[HSE06, on r2SCAN+rVV10's cells] Rb2NaLiTe2 (P4/nmm): slope of the HSE06 band gap with pressure = 156 meV per GPa, HSE06 gap's slope with the logarithm of the volume = -3.09 eV